DFT results

Within r2SCAN with spin–orbit coupling, FePt₂Ag in R3̄m, #166 is found to have a magnetic anisotropy energy of -0.44 meV per magnetic atom and a spin magnetisation of 0.73 T.
Within r2SCAN with spin–orbit coupling, FeCo₂ in Cmcm, #63 is found to have a magnetic anisotropy energy of 0.025 meV per magnetic atom, a magnetic anisotropy field of 0.39 T, a magnetic hardness parameter of 0.29, a bound on the energy product of 589 kJ/m³ and a spin magnetisation of 2.30 T.
Within r2SCAN with spin–orbit coupling, Ba₃Cu₂O₄Cl₂ in Pmma, #51 is found to have a magnetic anisotropy energy of 0.13 meV per magnetic atom.